First-principles data

rev-vdW-DF2 run on monoclinic TaPtS2Se2 [C2/m] finished: unit cell volume = 251.1 Å³, number of atoms in the cell = 12, volume per atom = 20.92 Å³
r2SCAN+rVV10 run on rhombohedral KSrBr3 (potassium strontium bromide) [R-3] finished: unit cell volume (hexagonal axes) = 1145 Å³, number of atoms in the cell = 30
PBEsol run on rhombohedral Zn3Al2Te6 (zinc aluminum telluride) [R3] finished: volume of the unit cell (hexagonal axes) = 969.4 Å³, number of atoms in the cell = 33, volume per atom = 29.38 Å³
r2SCAN+rVV10 run on trigonal GaBi4Se7 (gallium bismuth selenide) [P-3m1] finished: cell volume V (12 atoms) = 331.3 Å³
r²SCAN run on tetragonal MgHfSb (magnesium hafnium antimonide) [I4/mmm] finished: cell volume = 275.8 Å³, number of formula units Z = 4
r²SCAN run on monoclinic Ti8O15 (titanium oxide) [C2/m] finished: volume of the conventional unit cell (Z = 2) = 559.4 Å³
HISS run on orthorhombic Ti-Ni compound TiNi2 [Cmcm] (remark: doubtful) finished: volume of the unit cell = 143.7 Å³, number of atoms in the cell = 12, volume per atom = 11.97 Å³
PBEsol run on rhombohedral K4CdP2 (potassium cadmium phosphide) [R-3m] finished: unit cell volume (hexagonal axes, Z = 3) = 737.4 Å³
r²SCAN run on fcc silver finished: unit cell volume = 69.20 Å³, number of atoms in the cell = 4, volume per atom = 17.30 Å³
PBE run on cubic Ti-Co-Ga compound Ti6Co7Ga16 [Fm-3m] finished: volume of the unit cell (116 atoms) = 1650 Å³
HSE12s run on monoclinic Ca-Au-Ga compound Ca2Au2Ga [C2/m] finished: cell volume = 235.7 Å³, number of formula units Z = 2
SevenNet-0 (machine-learned potential) run on rhombohedral Sc2InGaO6 (scandium indium gallium oxide) [R3] finished: volume of the unit cell (hexagonal axes, 30 atoms) = 353.4 Å³, volume per atom = 11.78 Å³
r²SCAN run on alpha-strontium disilicide finished: volume of the conventional unit cell = 279.6 Å³, number of formula units Z = 4, volume per atom = 23.30 Å³
CHGNet 0.3.0 (machine-learned potential) run on tetragonal HgMg3N2O [P4/mmm] finished: unit-cell volume = 84.19 Å³, number of formula units Z = 1
r²SCAN run on tetragonal DyFeC (dysprosium iron carbide) [P42/mmc] finished: unit-cell volume = 94.98 Å³, number of formula units Z = 2, volume per atom = 15.83 Å³
r2SCAN+D3(BJ) run on rhombohedral ZnLaGeI [R-3m] finished: unit cell volume (hexagonal axes, Z = 6) = 695.9 Å³
PBE run on orthorhombic InGaSe2 (indium gallium selenide) [I222] finished: cell volume V = 427.6 Å³, number of formula units Z = 4
PBEsol run on chalcopyrite copper indium telluride finished: volume of the conventional unit cell = 474.3 Å³, number of atoms in the cell = 16
r²SCAN run on cubic Lu-Ni-Cd compound LuNi4Cd [F-43m] finished: cell volume = 328.8 Å³, number of formula units Z = 4
r2SCAN+rVV10 run on wurtzite MgSe [P63mc] finished: unit-cell volume (Z = 2) = 104.1 Å³
PET-MAD-S 1.6 (machine-learned potential) run on cubic Fr2NaInF6 (francium sodium indium fluoride) [Fm-3m] finished: cell volume = 738.0 Å³, number of formula units Z = 4
LDA run on orthorhombic Zr3C (zirconium carbide) [Immm] finished: unit cell volume = 146.1 Å³, number of atoms in the cell = 8, volume per atom = 18.26 Å³
HSE06 run on tetragonal Pb2HFBr2 [P-4m2] finished: cell volume V = 138.1 Å³, number of atoms in the cell = 6
r²SCAN run on trigonal LiSbTeO6 [P-31c] finished: cell volume V = 219.8 Å³, number of formula units Z = 2